Experimentally, CaMnSi2O6 (johannsenite, C2/c) has a density of 3.52 g/cm³. We ran HSE on CaMnSi2O6 in R-3 and found that its density is 3.207 g/cm^3, its avg. NN distance rNN is 1.714 Å, its lattice constant a is 5.261 Å, its cell length c is 16.02 Å and its mean Si–neighbor distance (3 nearest neighbors) is 1.572 Å.
We ran r2SCAN+rVV10 on C24H20BCs in I-42m and found that its heat of formation is -0.04 eV per atom.
When LiInCr4S8 in F-43m is calculated with r²SCAN, the E above hull is 0.0 meV/atom, the cohesive energy Ec is 4.07 eV per atom and the density is 3.68 g/cm^3.
When Zn_i^{×} in Zr8ZnN4 in P-1 (26-atom supercell, elemental reference states) is calculated with MS-B86bl (remark: doubtful: it includes the strain energy of another functional's geometry), the formation enthalpy is 1.26 eV.